Sb2Se2Te (R3m) (+3.6% shear strain between [11-20] and [0001]) was studied in r²SCAN+D3(BJ), where its strain energy equals 2.206 meV atom⁻¹ and its tangential stress equals 0.665 GPa. Hf2AgGa3 (Cm) was studied in r²SCAN, where its mean interband ε″ (800–2500 nm) equals 35.